crystal	symmetry	theory	result
Sc2HfSe6	P-31m	r2SCAN+rVV10	unit cell volume 221.3 Å³; number of formula units Z 1
TlPbCoCl5	C2/c	r2SCAN+U+rVV10	unit cell volume 964.5 Å³; number of formula units Z 4
eitelite Na2Mg(CO3)2	-	B3LYP	conventional cell volume (hexagonal axes, Z = 3) 352.4 Å³; volume per atom 10.68 Å³
orthorhombic PdS2	-	PBE0	unit cell volume 262.6 Å³; number of atoms in the cell 12